Calculated properties

| formula | symmetry | theory | result |
|---|---|---|---|
| Cs2LiGaCl6 | P-3m1 | r2SCAN+rVV10 | ab-plane hole mass 2.5 mₑ; effective hole mass along the crystallographic c axis 3.0 mₑ |
| arsenic trichloride (AsCl₃) | P2₁2₁2₁, #19 | r2SCAN+rVV10 | hole eff. mass (a direction) 2.6 mₑ; b-axis hole effective mass 4.7 mₑ; effective hole mass along the crystallographic c axis 9.9 mₑ |
| Bi1 Cu1 F8 Na2 | P-1, #2 | r2SCAN | hole eff. mass (a direction) 1.2 mₑ; hole effective mass at 2° from the normal to the ac plane 5.3 mₑ |
| tricalcium aluminate (Ca₃Al₂O₆) | I4/mmm, #139 | r2SCAN | ab-plane hole mass 0.72 mₑ |
| Cl6 Cu1 K1 Sb1 | P1, #1 | r2SCAN+rVV10 | m_h* (14° from c) 4.7 mₑ; effective mass of holes at an angle of 24° to [111] 6.5 mₑ; effective mass of holes at an angle of 21° to [1−11] 15 mₑ |
| barium trisulfide (BaS₃) | Aea2, #41 | r2SCAN+rVV10 | b-axis hole effective mass 0.74 mₑ; hole eff. mass (a direction) 0.80 mₑ; effective hole mass along the crystallographic c axis 1.1 mₑ |
| NaGeTaO5 | C2/c | r2SCAN | hole effective mass at 14° from the normal to the ab plane 3.1 mₑ; hole effective mass at 14 degrees from the crystallographic a direction 8.0 mₑ; b-axis hole effective mass 8.3 mₑ |
| K2 O4 Pm1 Y1 | P2/m, #10 | r2SCAN | hole effective mass at 5 degrees from the crystallographic a direction 1.8 mₑ; b-axis hole effective mass 2.2 mₑ; hole effective mass at 5° from the normal to the ab plane 6.9 mₑ |
| Cl6 Na2 Sr1 V1 | R3, #146 | r2SCAN+U+rVV10 | ab-plane hole mass 24 mₑ; effective hole mass along the crystallographic c axis 14 mₑ |
| Sb1 Si1 Te3 | R-3, #148 | r2SCAN+rVV10 | ab-plane hole mass 0.76 mₑ; effective hole mass along the crystallographic c axis 0.40 mₑ |
| C₁₄H₁₂N₄O₄ | P-1, #2 | r2SCAN+rVV10 | effective mass of holes at an angle of 21° to [11−1] 6.7 mₑ; effective mass of holes at an angle of 17° to [1−10] 10 mₑ; effective mass of holes at an angle of 17° to [111] 14 mₑ |
| alpha-lead orthovanadate | C2, #5 | r2SCAN | m_h at 5° to the (100) plane normal 1.0 mₑ; m_h* (5° from c) 1.6 mₑ; b-axis hole effective mass 2.5 mₑ |
| C₇H₆O₂S₅ | P2₁, #4 | r2SCAN+rVV10 | b-axis hole effective mass 4.4 mₑ; m_h at 2° to the (100) plane normal 11 mₑ; m_h* (2° from c) 28 mₑ |
| Cl6 Hg1 K2 Mn1 | P-1, #2 | r2SCAN+U+rVV10 | hole effective mass at 20° from the normal to the ac plane 0.42 mₑ; effective mass of holes at an angle of 20° to [10−1] 0.53 mₑ |
| Au1 K1 Se2 | P4/mbm, #127 | r2SCAN+rVV10 | ab-plane hole mass 1.1 mₑ; effective hole mass along the crystallographic c axis 4.8 mₑ |
| chalcopyrite NaPN2 | I-42d | r2SCAN | ab-plane hole mass 2.2 mₑ; effective hole mass along the crystallographic c axis 1.8 mₑ |
| Lu1 Na1 Po2 | R-3m, #166 | r2SCAN+rVV10 | ab-plane hole mass 0.29 mₑ; effective hole mass along the crystallographic c axis 2.2 mₑ |
| Ag2 Hg1 S1 Se3 Sn1 | Cm, #8 | r2SCAN+rVV10 | b-axis hole effective mass 0.63 mₑ; hole effective mass at 13° from the normal to the ab plane 0.71 mₑ; hole effective mass at 13 degrees from the crystallographic a direction 1.1 mₑ |
| Ag5 Cl8 Na3 | R-3m, #166 | r2SCAN | ab-plane hole mass 0.85 mₑ; effective hole mass along the crystallographic c axis 0.87 mₑ |
| Br4 Os1 Tb4 | C2/c, #15 | r2SCAN+rVV10 | effective hole mass along the crystallographic c axis 0.67 mₑ; hole eff. mass (a direction) 38 mₑ; b-axis hole effective mass 43 mₑ |
| Ag1 Br5 Hg2 | Cm, #8 | r2SCAN+rVV10 | m_h at 5° to the (100) plane normal 0.86 mₑ; m_h* (5° from c) 1.9 mₑ; b-axis hole effective mass 1.9 mₑ |
| Ti2V4O9 | P-3c1 | r2SCAN+U | ab-plane hole mass 5.4 mₑ; effective hole mass along the crystallographic c axis 2.1 mₑ |
| Be2 O7 Ra1 Si2 | Pmn2₁, #31 | r2SCAN | effective hole mass along the crystallographic c axis 3.9 mₑ; b-axis hole effective mass 14 mₑ; hole eff. mass (a direction) 19 mₑ |
| Ce1 N4 Rb2 U1 | P2/m, #10 | r2SCAN | effective mass of holes at an angle of 18° to [10−1] 0.50 mₑ; b-axis hole effective mass 3.3 mₑ; effective mass of holes at an angle of 11° to [101] 4.7 mₑ |